First-principles data

## CHfSiSn (P3m1, No. 156)
DFT (PBEsol) results
conventional cell volume (Z = 2): 151.3 Å³

## AgLaSeSrTe2 (Cmcm, No. 63)
TM results
volume of the unit cell: 715.4 Å³
number of atoms in the cell: 24

## intermetallic ScAl8 (I4/mmm, No. 139)
r2SCAN meta-GGA results
volume of the unit cell: 301.1 Å³
number of formula units Z: 2

## intermetallic ScRh4Ir (C2/m, No. 12)
r2SCAN meta-GGA results
volume of the conventional unit cell (Z = 4): 347.0 Å³
volume per atom: 14.46 Å³

## intermetallic MnPb2 (I4/mcm, No. 140)
r2SCAN meta-GGA results
remark: not the ground state; doubtful
conventional cell volume: 299.5 Å³
number of atoms in the cell: 12
volume per atom: 24.96 Å³

## barium gold oxide (BaAu2O2) (I4_1/amd, No. 141)
DFT-LDA results
volume of the unit cell: 362.2 Å³
number of atoms in the cell: 20
volume per atom: 18.11 Å³

## titanium(IV) oxide-II (Pbcn, No. 60)
DFT-LDA results
unit cell volume: 119.3 Å³
number of atoms in the cell: 12
volume per atom: 9.938 Å³

## C6Cr3Nb2VW2 (Pm, No. 6)
HSE06 hybrid DFT results
volume of the unit cell: 143.1 Å³
number of atoms in the cell: 14
volume per atom: 10.22 Å³

## intermetallic PdPtGa4 (P4/mmm, No. 123)
r2SCAN meta-GGA results
cell volume: 104.1 Å³
number of formula units Z: 1
volume per atom: 17.35 Å³

## NaHSe (P4/nmm)
r2SCAN+D3(BJ) results
cell volume V (6 atoms): 124.1 Å³

## yttrium germanide (Y2Ge) (R-3m, No. 166)
HSE06 hybrid DFT results
conventional cell volume (hexagonal axes, 9 atoms): 275.7 Å³
volume per atom: 30.64 Å³

## In6Al7 (R-3m)
r2SCAN meta-GGA results
unit cell volume (hexagonal axes): 814.3 Å³
number of formula units Z: 3

## copper hafnium nitride (CuHfN2) (P3m1, No. 156)
DFT-LDA results
cell volume V (4 atoms): 44.74 Å³

## nickel chromium oxide (NiCrO3) (R-3, No. 148)
r2SCAN meta-GGA results
unit-cell volume (hexagonal axes): 282.6 Å³
number of atoms in the cell: 30

## Sn2Ge3Si7 (P3m1)
DFT (PBEsol) results
unit cell volume (12 atoms): 274.3 Å³

## Cd5S2Se2Te (Imm2, No. 44)
DFT (PBEsol) results
unit cell volume (20 atoms): 556.7 Å³